crystal	functional	remark	vibrational entropy at 300 K [k_B per atom]	phonon zero-point energy [meV/atom]
melt-quenched amorphous 32.8La2O3-31.1Al2O3-36.1GeO2 (mol%)	r2SCAN+rVV10	a learned potential made the glass	2.39	72.1
melt-quenched amorphous 42.1Al2O3-23.1Y2O3-34.7SiO2 (mol%)	r2SCAN+rVV10	a learned potential made the glass	1.86	86.0